Simulation summary

Ga2Si2O7 in C2/c, (11-1) surface plane; r2SCAN meta-GGA; surface energy σ 0.9 J m-2
two-layer pseudowollastonite (calcium metasilicate), (110) surface plane, terminated by a half layer of CaO2, with O, CaSiO, O, O, CaSi and 2 O beneath; r2SCAN meta-GGA; surface energy σ 1.0 J m-2
Li12MgZn12In4Ge16 in I-43m, (211) surface plane; DFT (PBEsol) (remark: perhaps lowered by a distortion); surface energy σ 0.7 J m-2
intermetallic Mg4Ag2In5 in P2/m, (10-1) surface plane, In-terminated, with Mg beneath; r2SCAN meta-GGA; surface energy σ 0.6 J m-2
FeWBr3Cl3 in Pmma, (031) surface plane; r²SCAN+U+rVV10 (remark: perhaps lowered by a distortion); surface energy σ 0.1 J m-2
barium iridium phosphide (BaIr2P2) in I4/mmm, (105) surface plane; r2SCAN meta-GGA; surface energy σ 0.8 J m-2
intermetallic Ta2Sn in I4/mmm, (101) surface plane, 9.8 Å film; r²SCAN+SOC; surface energy σ 2.5 J m-2
gallium aluminum sulfide (GaAlS3) in P321, (0001) surface plane; r²SCAN+rVV10; surface energy σ 0.1 J m-2
intermetallic VPd5 in Cmmm, (010) surface plane, 11.4 Å film; HSE06 hybrid DFT (remark: doubtful: it includes the strain energy of another functional's geometry); surface energy σ 1.3 J m-2
double perovskite cesium sodium indium chloride, (311) surface plane; r²SCAN+rVV10; surface energy σ 0.4 J m-2
L10 CoNi in P4/mmm, (110) surface, 3.4 Å film; DFT-LDA (remark: doubtful: it includes the strain energy of another functional's geometry); surface energy σ 2.9 J m-2
scandium rhodium germanide (ScRh2Ge) in I4/mmm, (101) surface plane, terminated by a half layer of Ge, with Rh beneath; r2SCAN meta-GGA; surface energy σ 1.9 J m-2
magnesium selenide (MgSe2) in Pnnm, (010) surface plane, Se-terminated, with Mg beneath; r2SCAN meta-GGA; surface energy σ 0.4 J m-2
intermetallic RbBaBi in P-62m, (10-10) surface plane; r2SCAN meta-GGA; surface energy σ 0.4 J m-2
MgZn2-type ZrRu2, (10-10) surface plane; r2SCAN meta-GGA; surface energy σ 2.6 J m-2
lithium praseodymium germanide (LiPrGe2) in Pnma, (210) surface plane; r2SCAN meta-GGA; surface energy σ 0.8 J m-2
lithium peroxide in P-6m2, (11-20) surface plane, 9.3 Å film; HSE06 hybrid DFT; surface energy σ 0.9 J m-2
intermetallic Ta2VFe in Fm-3m, (110) surface plane, 8.7 Å film; HSE06 hybrid DFT (remark: doubtful: it includes the strain energy of another functional's geometry); surface energy σ 2.8 J m-2
cesium silver copper oxide (Cs2AgCuO4) in Amm2, (010) surface plane, 10.4 Å film; r²SCAN+rVV10 (remark: doubtful: it includes the strain energy of another functional's geometry); surface energy σ 0.3 J m-2
In2PSb in P21/m, (010) surface plane, 8.3 Å film; HSE06 hybrid DFT (remark: doubtful: it includes the strain energy of another functional's geometry); surface energy σ 0.4 J m-2
calcium lead selenide (Ca3PbSe4) in Pmmm, (010) surface plane; r2SCAN meta-GGA; surface energy σ 0.4 J m-2
intermetallic Ta2VFe3 in P63/mmc, (10-10) surface plane, 8.4 Å film; DFT (PBEsol); surface energy σ 3.4 J m-2
CrGe in P213, (210) surface; r2SCAN meta-GGA; surface energy σ 1.1 J m-2
niobium gallium silicide (Nb3GaSi5) in P3121, (30-31) surface plane; r2SCAN meta-GGA; surface energy σ 2.0 J m-2
silver nickel rhodium fluoride (Ag2NiRhF8) in P2/m, (001) surface plane, terminated by a half layer of Ag, with 2 F beneath; r2SCAN meta-GGA; surface energy σ 0.5 J m-2
potassium plutonium chloride (K2PuCl6) in C2/m, (110) surface plane, 11.7 Å film; MACE-MPA-0 (machine-learned potential); surface energy σ 0.0 J m-2
intermetallic Ta5W3 in P4/mmm, (214) surface plane; r²SCAN+rVV10; surface energy σ 3.6 J m-2
intermetallic ZrPtZn5 in P4/mmm, (211) surface plane; r2SCAN meta-GGA (remark: perhaps lowered by a distortion); surface energy σ 1.5 J m-2
potassium platinum oxide (KPtO3) in Pn-3, (100) surface plane; r2SCAN meta-GGA; surface energy σ 0.9 J m-2
1T-GeTe2 in P-3m1, (20-21) surface; r²SCAN+rVV10 (remark: perhaps lowered by a distortion); surface energy σ 0.2 J m-2
B2 nickel monosilicide in Pm-3m, (221) surface plane, no spin; r2SCAN meta-GGA (remark: perhaps lowered by a distortion); surface energy σ 0.4 J m-2
Co7Pt in Fm-3m, (331) surface; r2SCAN meta-GGA; surface energy σ 2.4 J m-2